Simulation summary

monoclinic Zn2MoO7Se [P2_1]; r²SCAN; refractive indices for light polarised (along b) 1.871; refractive indices for light polarised (at θ = 50° from z and φ = 180° from x) 1.890; refractive indices for light polarised (at θ = 40° from z and φ = 0° from x) 1.904
orthorhombic LiSiON [Pca2_1]; r²SCAN; refractive indices for light polarised (along a) 1.803; refractive indices for light polarised (along b) 1.716; refractive indices for light polarised (along c) 1.833
NaLi3(NH2)4 [I-4]; r²SCAN; refractive indices for light polarised (across c) 1.569; refractive indices for light polarised (along c) 1.582
rhombohedral Lu4Ba3O9 [R3]; r²SCAN; refractive indices for light polarised (across c) 1.991; refractive indices for light polarised (along c) 2.027
orthorhombic AsPS3 [Ima2]; r2SCAN and r2SCAN+rVV10; refractive indices for light polarised (along a) 2.543; refractive indices for light polarised (along b) 2.065; refractive indices for light polarised (along c) 2.005
trigonal elemental sulfur (S) [P3_221]; r2SCAN and r2SCAN+rVV10; refractive indices for light polarised (across c) 2.006; refractive indices for light polarised (along c) 2.901 [observed: S (α, orthorhombic, Fddd): refractive index = 2.0377 (at 589 nm, orthorhombic)]
orthorhombic calcium niobium oxynitride (CaNbO2N) [Pmc2_1]; r²SCAN; refractive indices for light polarised (along a) 2.328; refractive indices for light polarised (along b) 2.498; refractive indices for light polarised (along c) 2.640
AgZn2GaS4 [I-42m]; r²SCAN; refractive indices for light polarised (across c) 2.424; refractive indices for light polarised (along c) 2.405